Compound & Symmetry & Case & Method & Remark & Result \\
\hline
Bi3Se4 & R-3m & at 0.5 GPa & LDA & - & D(E) averaged from about 0.2 eV below to about 0.2 eV above E$_{F}$ 0.393 states/eV per atom \\
barium palladium indium silicide (BaPdInSi$_{2}$) & I4mm & - & PBEsol & - & D(E) averaged from about 0.2 eV below to about 0.2 eV above E$_{F}$ 0.334 states/eV per atom; G$_{H}$ 36.30 GPa; Young's modulus E in the Hill approximation 94.10 GPa; elastic stiffness c11 137.3 GPa; elastic stiffness c12 42.22 GPa; elastic stiffness c13 52.67 GPa \\
P63/mmc Ti2InN(0001) on F-43m BAs(110) & - & - & r2SCAN+rVV10 & - & shortest interatomic distance across the interface 2.16 Å; interface dipole potential 0.0547 eV \\
Sr3CaY3Te8 & R-3m & - & r2SCAN+rVV10 & - & volume 34 A^3/atom \\
Sc$_{3}$Ag$_{4}$Al$_{2}$ intermetallic & C2/m & - & r2SCAN & - & reflectance at a wavelength of 450 nm 47 %; reflectance at a wavelength of 550 nm 52 %; reflectance at a wavelength of 633 nm 57 %; reflectance at a wavelength of 650 nm 58 % \\
C8H6ClNO3 & P43 & - & r2SCAN+rVV10 & - & Cl quadrupolar coupling constant C$_{Q}$ (absolute value) 77.6 MHz; highest Cl NQR frequency 38.8 MHz \\
PdZn$_{5}$ intermetallic & Cmmm & - & r2SCAN & - & ⟨q$_{Bader}$⟩(Pd) -0.64 e; ⟨q$_{Bader}$⟩(Zn) 0.13 e \\
copper magnesium zinc oxide (CuMg$_{14}$ZnO$_{16}$) & Pmmm & - & r2SCAN & - & modulus of rigidity 122 GPa; Young's modulus of elasticity 295 GPa; Poisson's coefficient ν 0.21; density 4.03 g cm⁻³; bulk modulus under hydrostatic loading 169 GPa; universal elastic anisotropy index 0.24 \\
Hf3Ir2Zn3 & P-62m & - & r2SCAN & - & modulus of rigidity 44.7 GPa; Young's modulus of elasticity 121 GPa; Poisson's coefficient ν 0.36; density 13 g cm⁻³; bulk modulus under hydrostatic loading 139 GPa; universal elastic anisotropy index 1.7 \\
LaSb$_{3}$Te$_{6}$ & P2$_{1}$/m & Te antisite on the Sb site, Wyck. 2e, frac. coords 0.95 0.25 0.69, defect's lowest-energy growth limit & r2SCAN+rVV10 with HSE06 band edges & - & formation energy ΔE$_{f}$ with the Fermi level at the center of the bandgap 1.14 eV \\
Pb3Ti2O7 & I4/mmm & - & r2SCAN & - & magnetic moment per atom 0.0 Bohr magnetons per atom \\
MgCaP$_{2}$Se$_{6}$ & R3 & 2D form, 1 monolayer & MACE-MPA-0+D3(BJ) (machine-learned potential) & - & cleavage energy 0.3 J m-2 \\
calcium iridium palladium arsenide (Ca$_{2}$Ir$_{3}$PdAs$_{4}$) & P$\bar{4}$m2 & - & r2SCAN & - & heat of formation -0.7 eV per atom \\
MnK$_{2}$I$_{2}$Br$_{2}$ & C2/m & - & r2SCAN+U+rVV10 & - & ΔE to next VB (same spin) 0.14 eV \\
amorphous SiH (atomic ratio Si:H = 69:31, 1.891 g/cm3) & - & - & r2SCAN+rVV10 & a learned potential made the glass & Young's modulus of elasticity 62.214 GPa; mean coordination number 3.981; average bond length d$_{avg}$ 2.357 Å; formation energy per atom (E$_{form}$) 0.205 eV per atom; p -0.312 GPa \\
MgHf$_{2}$Pt$_{9}$ intermetallic & P4/mmm & - & r2SCAN & - & calculated band gap E$_{g}$ 0.0 eV \\